Computed values

Within DFT-r2SCAN, LuKP2O7 in P21/c, #14 (temp. 300 K) is found to have a median speed of heat-carrying phonons of 1.9 km/s.
Within r2SCAN+rVV10, GeTe in Pnma, #62 (temp. 300 K) is found to have a median group speed of heat-carrying modes in the direction of poorest heat conduction of 0.87 km/s and a median phonon lifetime (heat-carrying modes, minimum-κ direction) of 15 ps.
Within r2SCAN+rVV10, BaY2Se4 in Pnma (at 300 K) is found to have a median group speed of heat-carrying modes in the direction of poorest heat conduction of 1.4 km/s and a median phonon lifetime (heat-carrying modes, minimum-κ direction) of 14 ps.
Within DFT-r2SCAN, Ba(AsF6)F in P-1 (at 300 K) is found to have a median group speed of heat-carrying modes in the direction of poorest heat conduction of 0.99 km/s and a median phonon lifetime (heat-carrying modes, minimum-κ direction) of 3.0 ps.
Within DFT-r2SCAN, TlP5 in Pmc21 (at 300 K) is found to have a median heat-carrier speed in the most thermally conductive direction of 2.1 km/s and a median τph (heat carriers, highest-κ direction) of 2.1 ps.
CuAs2O6 in C2/m, #12 (temp. 600 K) was studied in DFT-r2SCAN, where its median heat-carrier speed in the most thermally conductive direction equals 3.2 km/s and its median τph (heat carriers, highest-κ direction) equals 3.9 ps.
Nb2C in P-3m1, #164 (temp. 300 K) was studied in DFT-r2SCAN, where its median group speed of heat-carrying modes in the direction of poorest heat conduction equals 1.9 km/s and its median phonon lifetime (heat-carrying modes, minimum-κ direction) equals 47 ps.
CaHBr in P4/nmm (at 600 K) was studied in r2SCAN+rVV10, where its median group speed of heat-carrying modes in the direction of poorest heat conduction equals 1.1 km/s and its median phonon lifetime (heat-carrying modes, minimum-κ direction) equals 2.6 ps.